formula & space group & theory & result \\
\hline
aluminium phosphate (AlPO4) & I-4 & PBEsol & volume of the conventional unit cell 189.3 Å³; number of atoms in the cell 12; volume per atom 15.77 Å³ \\
Gd4PtGa12 & Im-3m & r2SCAN & unit-cell volume 637.8 Å³; number of atoms in the cell 34; volume per atom 18.76 Å³ \\
Ca4O7SeSn2 & Pm & r2SCANh & unit cell volume (Z = 1) 202.6 Å³ \\
Ni6Sn2BiSb & Pmm2 & r2SCAN & volume of the conventional unit cell 157.6 Å³; number of atoms in the cell 10 \\
rhombohedral BTO & R3m & vdW-DF-cx & unit-cell volume (hexagonal axes) 192.2 Å³; number of formula units Z 3 \\
AuCu2S4Sb & I-42m & PBEsol & volume of the unit cell (Z = 2) 322.8 Å³ \\
AgAu7Hf & Fmm2 & MACE-MPA-0 (machine-learned potential) & unit cell volume (36 atoms) 658.0 Å³ \\
CoLaSi & P4/nmm & r2SCAN & unit cell volume (6 atoms) 121.3 Å³; volume per atom 20.22 Å³ \\